When La₃Cd₂Sn₄ (C2/m) is calculated with optB88-vdW, the formation enthalpy is -0.57 eV per atom.
We ran HSE06 on the point defect Cl_Se (next to 1 Mg and 3 Sc) in MgYSc₄Se₈ (R3m) (1-in-16 replacement) and found that its ΔE_sub is 0.59 eV.
We ran r²SCAN on the (0001) surface of Hf3AlB8 (P6/mmm) and found that its work function φ is 4.68 eV.
When TiPd₂Al₃ (P4/mmm) is calculated with r²SCAN, the formation enthalpy is -0.75 eV per atom.